| Formula | Symmetry | Theory | Result |
|---|---|---|---|
| GeN4Si2 | P21/m, #11 | PET-OMAD-S (machine-learned potential) | unit cell volume (14 atoms) 155.2 Å³ |
| BiGa5Sb4 | R3m, #160 | PET-OMat-S+D3(BJ) (machine-learned potential) | cell volume V (hexagonal axes, Z = 3) 884.4 Å³ |
| intermetallic W3Al8 | C2/m, #12 | r2SCAN+SOC | cell volume 327.7 Å³; number of atoms in the cell 22 |
| TiNi2As2 | P-3m1 | DFT (r2SCAN) | conventional cell volume 74.67 Å³; number of atoms in the cell 5; volume per atom 14.93 Å³ |
| GaGeNaS2Se2 | C2, #5 | DFT (PBEsol) | unit cell volume 356.4 Å³; number of formula units Z 2 |
| intermetallic MnCo2Al3 | P4/mmm, #123 | SOGGA | conventional cell volume 69.65 Å³; number of atoms in the cell 6; volume per atom 11.61 Å³ |
| ZnPd2Cu | Fm-3m | DFT (r2SCAN) | unit cell volume (Z = 4) 216.1 Å³; volume per atom 13.50 Å³ |
| InAg3Ga4S8 | P4/m | DFT (PBEsol) | unit cell volume 322.8 Å³; number of formula units Z 1 |
| scandium osmium boride ScOsB2 | Pnma, #62 | DFT (r2SCAN) | unit cell volume (Z = 4) 180.2 Å³; volume per atom 11.26 Å³ |
| intermetallic CeGa | Cmcm, #63 | DFT (r2SCAN) | volume of the unit cell 210.8 Å³; number of formula units Z 4 |
| LaTi6O12 | Cm | r2SCAN+U | unit-cell volume (Z = 4) 885.4 Å³ |
| intermetallic BaCaZnCd | F-43m, #216 | DFT (r2SCAN) | conventional cell volume 502.2 Å³; number of atoms in the cell 16; volume per atom 31.39 Å³ |
| intermetallic Ca2MgIn3Zn4 | C222, #21 | hybrid DFT (HSE06) | cell volume (20 atoms) 457.5 Å³ |
| Ge2Pd3RuSi2 | P4mm, #99 | MACE-MPA-0 (machine-learned potential) | unit-cell volume (Z = 1) 118.1 Å³; volume per atom 14.77 Å³ |
| Pd5Ni | P4/mmm | DFT (r2SCAN) | conventional cell volume (Z = 1) 85.75 Å³ |
| hafnium zirconium niobium sulfide Hf2ZrNbS8 | P-4m2, #115 | DFT (PBE) | unit-cell volume (Z = 1) 241.7 Å³ |
| magnesium zinc phosphide Mg3Zn3P4 | P-43m, #215 | DFT (r2SCAN) | conventional cell volume 193.9 Å³; number of formula units Z 1 |
| strontium zinc oxide Sr6Zn2O | P21/c, #14 | r2SCAN+rVV10 | volume of the conventional unit cell (18 atoms) 606.2 Å³; volume per atom 33.68 Å³ |
| V | Im-3m | PBE0 | unit cell volume 26.50 Å³; number of atoms in the cell 2 |
| potassium sodium iron oxide KNaFe2O4 | Pc, #7 | DFT (PBE) | volume of the unit cell 249.0 Å³; number of atoms in the cell 16 |
| intermetallic Li3AgGa2Al3 | P-62m, #189 | BEEF-vdW | conventional cell volume 147.8 Å³; number of atoms in the cell 9 |
| Hf5NbAu2 | P-4m2 | r2SCAN+rVV10 | unit cell volume 155.5 Å³; number of atoms in the cell 8 |
| F12MnSb2 | P-1, #2 | r2SCAN+U+rVV10 | cell volume (15 atoms) 199.5 Å³; volume per atom 13.30 Å³ |
| 1T-NbTe2 | - | rev-vdW-DF2 | cell volume V (3 atoms) 79.51 Å³ |
| CaKO4PbRb | P2/m, #10 | r2SCAN+rVV10 | unit cell volume (8 atoms) 129.4 Å³ |
| AsIRa2 | R-3m, #166 | SOGGA | volume of the unit cell (hexagonal axes) 521.1 Å³; number of atoms in the cell 12 |
| zirconium nitride ZrN | P63/mmc, #194 | DFT (PBEsol) | unit cell volume 46.88 Å³; number of atoms in the cell 4 |
| Ge3Si | P-4m2 | Tersoff (force field) | volume of the conventional unit cell 87.74 Å³; number of formula units Z 1 |
| GeNO2Y | Imma, #74 | DFT (r2SCAN) | unit cell volume 214.7 Å³; number of atoms in the cell 20; volume per atom 10.73 Å³ |
| ZnCuMo2O8 | P-1 | DFT (PBEsol) | unit cell volume 137.4 Å³; number of atoms in the cell 12 |
| HRbS | P21/m, #11 | DFT (LDA) | unit cell volume 142.4 Å³; number of atoms in the cell 6; volume per atom 23.73 Å³ |
| samarium nickel germanide SmNiGe | P4/nmm, #129 | DFT (r2SCAN) | unit cell volume 115.4 Å³; number of formula units Z 2 |